Calculations on NbIrZn intermetallic (space group P-6m2, #187) with revTPSS yield a unit cell volume (3 atoms) of 45.01 Å³.

With MACE-MPA-0 (machine-learned potential), we obtain for Ge4S2SeTe (space group C2/m, #12) a unit cell volume of 359.2 Å³, a number of formula units Z of 2 and a volume per atom of 22.45 Å³.

With rev-vdW-DF2, we obtain for FrRbS (space group P63/mmc) a unit cell volume (Z = 2) of 216.3 Å³.

Calculations on KRbMnF5 (space group Pmmm) with HSE06 hybrid DFT yield a unit cell volume of 149.5 Å³ and a number of formula units Z of 1.

With r²SCAN+rVV10, we obtain for ZrAs2O5 (space group P-1, #2) a unit cell volume of 226.2 Å³ and a number of formula units Z of 2.

With r2SCAN meta-GGA, we obtain for the platinum palladium vanadium germanide PtPdV6Ge4 (space group Pm, #6) a unit cell volume of 168.8 Å³, a number of formula units Z of 1 and a volume per atom of 14.07 Å³.

Calculations on the scandium tin oxide Sc2SnO5 (space group P-1, #2) with r²SCAN+rVV10 yield a unit cell volume (48 atoms) of 557.3 Å³.

With r2SCAN meta-GGA, we obtain for CuAsSe2 (space group Pna21) a unit cell volume (16 atoms) of 380.0 Å³ and a volume per atom of 23.75 Å³.

With r2SCAN meta-GGA, we obtain for Zr8O3N (space group C2/m, #12) a unit cell volume of 388.1 Å³ and a number of atoms in the cell of 24.

With DFT (PBEsol), we obtain for Na2BeGeSeS3 (space group P1, #1) a unit cell volume (Z = 1) of 169.5 Å³ and a volume per atom of 21.19 Å³.

With MACE-MPA-0 (machine-learned potential), we obtain for the calcium lanthanum selenide Ca3LaSe4 (space group Cmmm, #65) a unit cell volume of 429.9 Å³, a number of atoms in the cell of 16 and a volume per atom of 26.87 Å³.

Calculations on silver niobium oxide (AgNbO3) (space group Cmcm, #63) with DFT (PBEsol) yield a unit cell volume of 474.3 Å³ and a number of atoms in the cell of 40.

Calculations on Na2Mo3Te3O16 (space group C2) with r2SCAN meta-GGA yield a unit cell volume (Z = 2) of 675.4 Å³.

Calculations on Ba2MgB3C3O9N3 (space group R3, #146) with HSE06 hybrid DFT yield a unit cell volume (hexagonal axes) of 728.9 Å³ and a number of atoms in the cell of 63.

With r2SCAN meta-GGA, we obtain for Zn4InAlAs2Se4 (space group C2) a unit cell volume of 570.0 Å³, a number of atoms in the cell of 24 and a volume per atom of 23.75 Å³.

With r²SCAN+U, we obtain for PbCuMn2O6 (space group Cmmm) a unit cell volume of 218.8 Å³, a number of atoms in the cell of 20 and a volume per atom of 10.94 Å³.

With DFT (PBE), we obtain for In2Ga2SbAs3 (space group R3m, #160) a unit cell volume (hexagonal axes) of 679.7 Å³, a number of formula units Z of 3 and a volume per atom of 28.32 Å³.

With r2SCAN meta-GGA, we obtain for ordered Al0.25In0.75P (space group P-43m, #215) a unit cell volume (8 atoms) of 194.5 Å³.

Calculations on the silver mercury tin sulfide Ag2HgSnS4 (space group I-42m, #121) with r²SCAN+rVV10 yield a unit cell volume (Z = 2) of 389.0 Å³.

With r²SCAN+U, we obtain for the manganese aluminum zirconium oxide MnAlZrO5 (space group Pbam, #55) a unit cell volume of 322.2 Å³ and a number of formula units Z of 4.

Calculations on CsCl-type PdBe with DFT (PBE) yield a unit cell volume (2 atoms) of 22.64 Å³.

Calculations on the cadmium zinc telluride Cd4Zn3Te7 (space group Imm2, #44) with Stillinger-Weber (force field) yield a unit cell volume of 881.2 Å³ and a number of formula units Z of 2.

With DFT (PBE), we obtain for geikielite (MgTiO3) (space group R-3) a unit cell volume (hexagonal axes, 30 atoms) of 315.3 Å³.

With PET-OMat-S (machine-learned potential), we obtain for the thallium nickel tin telluride Tl2NiSnTe4 (space group I-42m, #121) (remark: doubtful: it relaxed to a cell whose proportions differ from the given one's by over 8%) a unit cell volume of 519.2 Å³ and a number of formula units Z of 2.